Calculated properties

Q: What does r2SCAN give for intermetallic Ca2MgAl [No. 123]?
A: The CIELAB lightness L* is 82, the a* value is 2, the yellowness (b*) is 3 and the C*ab is 3.

Q: What does r2SCAN give for Ta (elemental tantalum) [No. 113]?
A: The CIELAB lightness L* is 82, the a* value is -1, the yellowness (b*) is 3 and the C*ab is 3.

Task: estimate the r2SCAN result for PtAgAu [P3m1].
Answer: CIELAB lightness L* 84, a* value 0.00, yellowness (b*) 7 and C*ab 7

Task: estimate the r2SCAN result for intermetallic YSc2Cu9 [No. 166].
Answer: CIELAB lightness L* 81, a* value 0.00, yellowness (b*) 10 and C*ab 10

Task: estimate the r2SCAN result for intermetallic CaLa2Mg [No. 71].
Answer: CIELAB lightness L* 86, a* value 0.00, yellowness (b*) 2 and C*ab 2

Q: What does r2SCAN give for scandium hafnium zirconium nitride (ScHf3Zr3N8) [No. 166]?
A: The CIELAB lightness L* is 46, the a* value is 19, the yellowness (b*) is -4 and the C*ab is 19.

Task: estimate the r2SCAN result for intermetallic Ti2V2Ni [No. 139].
Answer: CIELAB lightness L* 79, a* value 2, yellowness (b*) 5 and C*ab 5

Task: estimate the r2SCAN result for intermetallic YNiZn4 [No. 51].
Answer: CIELAB lightness L* 78, a* value 1, yellowness (b*) -2 and C*ab 3